Simulation summary

compound, symmetry, functional, remark, result
monoclinic K₂TiO₂F₂, P2₁/m, r²SCAN+rVV10, -, magnetic moment 0.00 μB/formula unit
UOs2, Fd-3m, DFT-r2SCAN, -, net moment per formula unit 2.02 μB
L12 ThRh₃, -, revTPSS, -, total spin moment per formula unit 0.00 μB
monoclinic MnZn₂VF₁₀, P2₁/c, PBE+U, another spin order may be lower, magnetic moment per formula unit 6.01 μB
tetragonal Tl₂CdPdCl₆, I4/mmm, DFT-r2SCAN, -, total moment μ_tot 0.00 μB per formula unit
tetragonal PtGa₂Te₄, I4/m, r²SCAN+rVV10, -, net moment per formula unit 0.00 μB
TiPt, Cmcm, DFT-PBE, -, magnetic moment 0.00 μB per formula unit
Na3CrH6, R-3, vdW-DF-cx, -, magnetic moment per formula unit 3.0 μB
orthorhombic Th₂BrCl₇, Imm2, r²SCAN+rVV10, -, total magnetic moment per formula unit 0.00 μB
Sr2NiReO6, Fm-3m, optB86b-vdW+U, another spin order may be lower, total spin moment per formula unit 3.01 μB
orthorhombic Mn₂FePd₃Sb₃, Imm2, DFT-r2SCAN, -, net moment per formula unit 12.98 μB
monoclinic Pd₂I₃Cl, Pc, rev-vdW-DF2, -, total magnetic moment 0.00 μB per formula unit